non-crystalline TiO₂, chromium substitutional on titanium (Cr_Ti), mean over sites / HSE06 (remark: this method missed its lab check; a learned potential made the glass) / vertical charge transition level above the VBM, charge 0 to +1 0.41 eV / EC − Et, vertical transition 0 → +1 3.83 eV / vertical charge transition level above the VBM, charge 0 to -1 3.38 eV / EC − Et, vertical transition 0 → -1 0.86 eV / vertical charge transition level above the VBM, charge -1 to 0 0.84 eV / EC − Et, vertical transition -1 → 0 3.40 eV
Mg2CdZn2O5 in Imm2 / PBEsol (remark: doubtful) / static εr 8.8
tetragonal Pt₄Rh in I4/m, no. 87, on the lattice of Co4Rh / LDA / DOS within ~0.2 eV of EF 1.272 states/eV per atom
orthorhombic Cr₅Rh₆Pt in Immm, no. 71 / r²SCAN / V/N 13.7 A^3/atom
orthorhombic MnPt₆Zn₅ in Cmmm, no. 65, (010) surface, 6.0 Å film / HSE06 (remark: not the ground state) / calculated band-gap energy 0.00 eV
Sc2Ir5GaSi2 in P4/mbm / r²SCAN / G 104 GPa / modulus of elasticity in tension 269 GPa / Poisson ratio (ν) 0.30 / density 12.9 g/cm3 / bulk modulus B 221 GPa / elastic anisotropy index Aᵁ 0.11
Cu4Au3Zn4 in Immm / r²SCAN / partial DOS of Cu 3d states at EF per eV and Cu atom 0.070 / partial DOS of Au 5d states at EF per eV and Au atom 0.078 / partial DOS of Zn 3d states at EF per eV and Zn atom 0.006
non-crystalline HfSiO₄, arsenic substitutional on hafnium (As_Hf) / HSE06 (remark: this method missed its lab check; a learned potential made the glass) / standard deviation over sites of the vertical charge transition level above the VBM, charge +1 to 0 0.42 eV / standard deviation over sites of the vertical charge transition level above the VBM, charge 0 to +1 0.70 eV / standard deviation over sites of the vertical charge transition level above the VBM, charge 0 to -1 0.61 eV / standard deviation over sites of the vertical charge transition level above the VBM, charge -1 to 0 0.27 eV